r²SCAN run on LiCuHfSe3 (P21/m, no. 11) finished: shortest Cu–Se bond length = 2.39 Å, shortest Hf–Se bond length = 2.62 Å, shortest Li–Se bond length = 2.81 Å
r²SCAN run on AgCrSnSe4 (Imma, no. 74) finished: shortest Cr–Se bond length = 2.57 Å, shortest Ag–Se bond length = 2.58 Å, shortest Sn–Se bond length = 2.70 Å
r2SCAN+rVV10 run on C10H18O4Sn2 (P-1, no. 2) finished: shortest H–C bond length = 1.09 Å, shortest C–O bond length = 1.25 Å, shortest Sn–C bond length = 2.12 Å
r²SCAN run on Na3LiNp2O6 (P-1, no. 2) finished: shortest Li–O bond length = 2.21 Å, shortest Np–O bond length = 2.23 Å, shortest Na–O bond length = 2.37 Å
r2SCAN+U+rVV10 run on RbVBr3 (P63/mmc, no. 194) finished: shortest V–Br bond length = 2.63 Å, shortest Rb–Br bond length = 3.69 Å
r²SCAN run on MoNiRhPt (I-4m2) finished: shortest Mo–Pt bond length = 2.68 Å, shortest Mo–Rh bond length = 2.68 Å, shortest Ni–Rh bond length = 2.68 Å
r²SCAN run on Ca2MgAu7 (P-4m2, no. 115) finished: shortest Au–Au distance = 2.69 Å, shortest Mg–Au bond length = 2.81 Å, shortest Ca–Au bond length = 3.07 Å
r²SCAN run on Sc6Pd2In (Immm) finished: shortest Sc–Pd bond length = 2.60 Å, shortest Sc–In bond length = 2.95 Å